* ordered CaYO2I0.5Br0.5 (#99): hybrid DFT (HSE06) cell volume 416.1 Å³, number of atoms in the cell 20
* Hf2SnB (P63/mmc): DFT (r2SCAN) unit cell volume (8 atoms) 149.0 Å³